First-principles data

* orthorhombic MgNi6In5 (space group Immm): r²SCAN maximum ρλ over the transport axes 10.6 ×10⁻¹⁶ Ω m²
* cubic GaN(110) deposited on SnSe(100) (Pnma): r2SCAN+rVV10 separation work 0.89 J m⁻², minimum interfacial distance 2.32 Å, interface dipole potential 0.50 eV
* hexagonal Y7Ir3 (space group P63mc): r²SCAN C_abs/V of a small sphere in water (400–700 nm) 17 μm²/μm³, C_abs/V of a small sphere in water (700–1350 nm) 5.7 μm²/μm³
* Sr3ZnGe3 (space group C2/m): r²SCAN Zn-site V_zz -1.98 ×10²¹ V/m², η_Q(Zn) 0.51, abs(C_Q) for Zn 5.83 MHz, highest NQR transition frequency for Zn 1.67 MHz
* tetragonal Hf2Pd (space group I4/mmm): r²SCAN (1/ρ)(dρ/dT) at room temperature 0.35 % per K, volume resistivity at 77 K 3.4 uOhm cm, 8 nm wire resistivity at room temperature along the best of three axes 31 uOhm cm, current-weighted electron mean free path at room temperature 8.0 nm, Drude scattering time τ at room temperature 13 fs, Wiedemann–Franz electronic thermal conductivity at room temperature 43 W m-1 K-1
* rhombohedral MgHgI2 (space group R-3m): HSE06 computed electronic band gap 3.11 eV
* tetragonal Sc2Bi (space group I4/mmm): r²SCAN spin contribution to the total magnetic moment with SOC 1.65 μB per formula unit
* orthorhombic Ca3SnTe4 (space group Cmmm): r2SCAN+rVV10 incompressibility 43 GPa
* hexagonal ZrTa2AlC2 (10-10) (space group P63/mmc): r²SCAN r²SCAN adsorption energy of H -0.652 eV
* triclinic YPSe2S2 (space group P-1), at 600 K: r2SCAN+rVV10 50% quantile of the κ_L-weighted phonon frequency distribution 33 cm^-1, 90% quantile of the κ_L-weighted phonon frequency distribution 99 cm^-1
* orthorhombic CaAuZn2 (space group Cmcm): r²SCAN Ca 3d partial density of states at the Fermi level per eV per Ca atom 0.60, Au 5d partial density of states at the Fermi level per eV per Au atom 0.057, Zn 3d partial density of states at the Fermi level per eV per Zn atom 0.006
* Ag2Zn6Ga3 (space group P-1): r²SCAN elastic stiffness C24 12.4 GPa, elastic stiffness C25 14.8 GPa, elastic stiffness C26 0.6 GPa, elastic stiffness C34 5.8 GPa, elastic stiffness C35 1.5 GPa, elastic stiffness C36 6.8 GPa